First-principles data

When wurtzite gallium phosphide (at a temperature of 600 K) is calculated with r2SCAN meta-GGA, the frequency ω at which the normalized cumulative κL of 100 nm grains reaches 50% is 95 1/cm and the frequency ω at which the normalized cumulative κL of 100 nm grains reaches 90% is 172 1/cm. We ran N12-SX on CaMg2NAs (P4/mmm) and found that its calculated band-gap energy is 0.66 eV. When AlPtZr (#190) is calculated with PBEsol+SOC, the resistivity ρa at T = 300 K is 420 μΩ-cm and the resistivity ρc at T = 300 K is 68 μΩ-cm. When MnSiO3 (R-3) is calculated with HSE06+BSE, the ground-state direct-exciton binding energy is 1.162 eV, the EX (lowest bright state) is 4.139 eV and the n at 589 nm including e–h interaction is 1.876. Experimentally, MnSiO3 (rhodonite, P-1) has a refractive index of 1.733 (at 589 nm).